Computed values

r2SCAN predicts that NiVO₃ (Cmcm) has a magnetisation of 0.00 T and a lead of parallel spins over the best other order of -22 meV per magnetic atom.
PBE+D3(BJ) gives 2H-SnS2 (P-3m1) a volume of 23 Å³ per atom.
r2SCAN gives NaGeAs (P63mc) a difference 1/ε∞ − 1/ε0 behind the cooling of 0.0296.
optB86b-vdW gives SrHF (Pnma) a density of 3.91 g/cm³ and an energy above competing phases of 20 meV/atom.
r2SCAN gives ScOsB2 (Pnma) a shear modulus of 139.2 GPa and a Young's modulus of 350 GPa.
r2SCAN gives Ni2PdB (Pnma) (no spin) a volume of 10 Å³ per atom.
r²SCAN+rVV10, averaged at 300 K predicts that TiGeSi2O8 (P-4m2) has a mean hole mass of 3.99 mₑ.
r2SCAN predicts that the (0001) surface of KTh3As4 (R-3m) has a surface energy of 0.5 J/m².
r²SCAN+U+rVV10 fit to orders, mean field predicts that tetragonal BiCoO₃ (P4mm) has a mean-field Néel temperature by the fit to orders of 596 K.
PBEsol predicts that K₂CdCl₄ (I4/mmm) has a lowest optical phonon at the zone centre (negative if imaginary) of -28.60 cm⁻¹, a mean electronic relative permittivity of 2.825, a long-wavelength refractive index (mean over directions) of 1.681 and a birefringence (extraordinary less ordinary index) of -0.034.
r2SCAN predicts that SnGe (F4̄3m) has a density of states within about 0.2 eV of the Fermi level of 0.015 states/eV per atom.
r2SCAN predicts that AlPO₄-20 has a density of 1.74 g/cm³, an energy above competing phases of 17 meV/atom and a cohesive energy of 5.90 eV/atom. In experiments on AlPO4 (phase not stated), the density is 2566 kg/m³ (298 K).
r2SCAN predicts that Li3Mn6As5 (Imm2) has a density of 4.43 g/cm³, a cohesive energy of 3.31 eV/atom and a states at Fermi level of 0.19 per eV per atom.
the Bethe-Salpeter equation (on r²SCAN's bands) gives RbYBr₄ (Cmc2₁) a binding energy of the lowest singlet exciton by the Bethe-Salpeter equation of 1.343 eV, a height of the first bright exciton above the lowest singlet of 382 meV, a total oscillator strength of the first bright exciton of 0.15 per nm³, a best-polarised oscillator strength of the first bright exciton of 0.5 per nm³ and a height of the lowest singlet exciton above the lowest triplet of 75.5 meV.
r²SCAN+U predicts that MnF₂ (Pbcn) has a density of 3.98 g/cm³ and an energy above competing phases of -333 meV/atom. In the lab, it shows a density of 3.99 g/cm³ (orthorhombic high-pressure phase (II), X-ray density, X-ray diffraction).
PET-OMat-S (machine-learned potential) gives Hf₂WMo₂C₅ (R3̄m) a shear modulus (Hill average) of 162.9 GPa, a Young's modulus (Hill average) of 411.3 GPa, an elastic constant C11 of 490.6 GPa, an elastic constant C12 of 169.6 GPa, an elastic constant C13 of 205.6 GPa and an elastic constant C33 of 456.6 GPa.
r²SCAN, on the structure from r²SCAN+rVV10, of the electrons alone predicts that Cs₂Te₃ (Cmc2₁) has a refractive index in r2SCAN of 2.736 and a birefringence in r2SCAN of 1.215.
HSE06+D3 gives SiHBr3 (P63) a calculated band gap of 5.9 eV.
r2SCAN predicts that RbMgH₃ (P6₃/mmc) has a formation energy of -0.3 eV per atom.
r2SCAN gives Cs2NaPbF6 (Fm-3m) a density of 5.36 g/cm³, an energy above competing phases of 23 meV/atom and a cohesive energy of 3.78 eV/atom.
r2SCAN predicts that CsSi₂P₃ (P4̄m2) has a density of 3.36 g/cm³ and a states at Fermi level of 0.14 per eV per atom.
PBEsol gives Li₂CuAl (F4̄3m) a phonon-limited resistivity at 300 K of 6 μΩ cm.
r²SCAN+rVV10 gives Zn2(SeO3)Cl2 (P21/c) a magnetic moment of 0.0 μB per atom.
r²SCAN+rVV10 gives La₂I₂Br (R3̄m) a formation energy of -1.6 eV per atom.
r2SCAN predicts that ScReB₄ (Cmmm) has a density of 7.87 g/cm³, an energy above competing phases of 83 meV/atom, a cohesive energy of 6.68 eV/atom and a states at Fermi level of 0.29 per eV per atom.
r2SCAN gives Pt3Si (C2/m) a magnetic moment of 0.0 μB per atom.
r²SCAN+rVV10 predicts that K₂Cu(SO₄)₂·2H₂O (P2₁/c) has a density of 2.82 g/cm³, an energy above competing phases of 11 meV/atom and a cohesive energy of 4.15 eV/atom.
LDA predicts that a sheet of BiInTe3 (C2/m) (2 layers) (remark: doubtful: it includes the strain energy of another functional's geometry) has a cleavage energy of 0.3 J/m².
r2SCAN predicts that an YPt(1 1 0) slab (Pm3̄m) has a surface energy of 1.1 J/m².
r2SCAN predicts that KTl(CN)₄ (Cmmm) has a calculated band gap of 4.5 eV.
r2SCAN gives TaNb₂ (Fd3̄m) a lowest optical phonon at the zone centre (negative if imaginary) of 129.1 cm⁻¹, an electron-phonon coupling constant λ of 0.419 and an electrons' mean free path at 300 K of 4.936 nm.
r2SCAN predicts that CsK₂Cu₃Sb₂ (R3̄m) has a density of 4.46 g/cm³ and a cohesive energy of 2.70 eV/atom.